DFT results

We ran DFT (r2SCAN) on MnSnSb (Fmmm) and found that its 3d-projected electron count per Mn site in the occupied bands is 5.7, its manganese 3d band centre (filled states only, Fermi level at zero) is -2.99 eV, its 5s-projected electron count per Sn site in the occupied bands is 1.6, its tin 5s band centre (filled states only, Fermi level at zero) is -6.95 eV, its 5p-projected electron count per Sn site in the occupied bands is 2.7 and its tin 5p band centre (filled states only, Fermi level at zero) is -3.22 eV.
When NaMn2Cl5 (Cmcm) is calculated with r2SCAN+U+rVV10, the hull distance is 143 meV per atom and the D<sub>calc</sub> is 2.28 g/cm^3.
We ran r2SCAN+rVV10 on CaGe<sub>2</sub>O<sub>5</sub> (100) [P-1]/ZrS<sub>2</sub> (0001) [P-3m1] and found that its work of separation per unit area is 0.44 J/m2, its shortest film–substrate distance is 2.14 angstrom and its interface dipole barrier is -0.49 eV.
When a (100)-oriented surface of Na<sub>2</sub>NbO<sub>2</sub>(AsO<sub>4</sub>) (C2/c) (outermost layer half a plane of Na, subsurface O) is calculated with DFT (r2SCAN), the direction-averaged surface stress (tensile positive) is 0.2 N/m.
When GaSbO4 (Cmmm) (temperature: 300) is calculated with hybrid DFT (HSE06), the κ<sub>ph</sub> at 300 K along the most thermally conductive direction, from the BTE at the HSE06 level is 44.73 W/mK, the κ<sub>L</sub>,avg (300 K, isotopically pure, BTE, HSE06) is 33.69 W/mK, the HSE06-BTE ratio of four-phonon to total scattering for heat-conducting modes at T = 300 K is 4.7 %, the phonon mean free path at which the normalized cumulative κ<sub>L</sub> reaches 0.5 (BTE with HSE06, T = 300 K) is 64.7 nm, the lattice thermal conductivity κ<sub>a</sub> at 300 K (Boltzmann transport, HSE06 hybrid functional) is 37.22 W/mK and the bb component of the lattice thermal conductivity tensor at 300 K (BTE with HSE06 force constants) is 17.90 W/mK.
We ran r2SCAN+rVV10 on P<sub>15</sub>S<sub>2</sub> (P-1) and found that its interlayer sliding barrier is 3.92 meV Å⁻².
We ran r2SCAN+U on Ca<sub>2</sub>NbWO<sub>6</sub> (P2<sub>1</sub>/c) and found that its m<sub>e</sub>* is 1.10 mₑ.
In the lab, AlN (P63mc) shows a density of 3.25 g/cm³ (ceramic). In the lab, AlN (hexagonal, P63mc) shows a cohesive energy of 5.8 eV per atom (atomization energy from thermochemical data at 298 K). We ran DFT (r2SCAN) on 3C-AlN and found that its D<sub>calc</sub> is 3.27 g/cm^3, its decomposition energy (negative if stable) is 24 meV per atom and its atomisation energy per atom is 5.81 eV per atom.
We ran r2SCAN+rVV10 on C (0001) [P6<sub>3</sub>/mmc]/CuAl<sub>2</sub> (110) [I4/mcm] and found that its work of separation per unit area is 0.400 J/m2, its shortest film–substrate distance is 3.10 angstrom and its contact potential difference V<sub>CPD</sub> is -0.315 eV.
We ran DFT (r2SCAN) on LaPt<sub>2</sub>Al<sub>9</sub> (I4<sub>1</sub>/amd) and found that its ε<sub>2</sub>^inter(0.5 eV) is 96, its ε<sub>2</sub>^inter(0.75 eV) is 77, its ε<sub>2</sub>^inter(1 eV) is 63, its ε<sub>2</sub>^inter(1.25 eV) is 48, its ε<sub>2</sub>^inter(1.5 eV) is 37 and its ε<sub>2</sub>^inter(2 eV) is 27.
When a neutral O interstitial in Cr2Ir (Fd-3m) (24-atom cell) is calculated with DFT (PBEsol), the density of states N(E) averaged over approximately E<sub>F</sub> ± 0.4 eV is 0.800 states/eV per atom.
When Sc<sub>6</sub>RhZn<sub>5</sub> (Cmmm) is calculated with DFT (r2SCAN), the elastic stiffness C11 is 166 GPa, the elastic stiffness C12 is 32.4 GPa, the elastic stiffness C13 is 71.3 GPa, the elastic stiffness C22 is 173 GPa, the elastic stiffness C23 is 68.8 GPa and the elastic stiffness C33 is 130 GPa.
When K<sub>2</sub>LiInAs<sub>2</sub> (Cmce) is calculated with r2SCAN+rVV10, the mean atoms-in-molecules (AIM) basin volume for K is 23.0 Å3, the mean atoms-in-molecules (AIM) basin volume for Li is 4.0 Å3, the mean atoms-in-molecules (AIM) basin volume for In is 22.4 Å3 and the mean atoms-in-molecules (AIM) basin volume for As is 42.7 Å3.
We ran DFT (r2SCAN) on La<sub>10</sub>Os<sub>7</sub>Ir<sub>3</sub>Si<sub>10</sub> (P-4m2) and found that its bulk modulus K is 72 GPa.
When MnAuTe2 (R-3m) is calculated with r2SCAN+rVV10, the size of the spin moment per manganese atom with spin-orbit interaction included is 4.07 μB.
We ran DFT (r2SCAN) on In<sub>3</sub>Al<sub>2</sub>Sb<sub>5</sub> (R3m) and found that its D<sub>calc</sub> is 5.094 g/cm^3, its average distance from each atom to its closest neighbor is 2.745 angstrom, its lattice parameter along the a axis is 4.526 angstrom, its unit-cell parameter c is 55.51 angstrom and its average nearest-neighbor distance at the 4-coordinate Sb site is 2.774 angstrom.
We ran hybrid DFT (HSE06) on a (110)-oriented CaReO<sub>4</sub>Cl·2H<sub>2</sub>O surface (Cmcm) (outermost layer Ca, subsurface O, from the bulk band edges) and found that its valence band maximum below the vacuum level is 7.40 eV.
We ran DFT (r2SCAN) on Nb<sub>2</sub>NiOsSn<sub>2</sub> (I-42d) and found that its volume is 18.9 A^3/atom.
When La<sub>2</sub>PdAu<sub>3</sub>In<sub>4</sub> (P-4m2) is calculated with DFT (r2SCAN), the calculated bandgap energy is 0.00 eV.
When Y<sub>10</sub>OsAl<sub>3</sub> (P6<sub>3</sub>/mmc) is calculated with DFT (r2SCAN), the Y 4d partial density of states at the Fermi level per eV per Y atom is 0.80, the Os 5d partial density of states at the Fermi level per eV per Os atom is 0.16 and the Al 3p partial density of states at the Fermi level per eV per Al atom is 0.35.
When a Ti<sub>2</sub>O<sub>3</sub> (01-12) [R-3c] contact on AlGa<sub>3</sub>N<sub>4</sub> (010) [Cm] [wurtzite (11-20)] is calculated with r2SCAN+rVV10 with HSE06 band edges (remark: this method failed a lab check: a barrier's change between two metals on one substrate), the n-type Schottky barrier is 0.526 eV and the p-type Schottky barrier is 3.21 eV.
We ran PBEsol+DMFT on BaMnO3 (P-3m1) (remark: not the ground state) and found that its calculated bandgap energy is 1.44 eV.
We ran hybrid DFT (HSE06) on a (100)-oriented LaRhNiSnAs surface (P4/nmm) (d<sub>slab</sub> = 12.8 Å) and found that its density of states N(E) averaged over approximately E<sub>F</sub> ± 0.2 eV is 0.452 states/eV per atom.
When LaFeCuSi<sub>2</sub> (I-4m2) is calculated with DFT (r2SCAN), the EFG V<sub>zz</sub> (La) is -1.35 ×10²¹ V/m², the electric field gradient asymmetry η at the lanthanum nucleus is 0.37, the La quadrupolar coupling constant C<sub>Q</sub> (absolute value) is 6.75 MHz, the highest zero-field quadrupole resonance frequency of the La nuclei is 1.43 MHz, the EFG V<sub>zz</sub> (Fe) is 1.24 ×10²¹ V/m² and the electric field gradient asymmetry η at the iron nucleus is 0.83.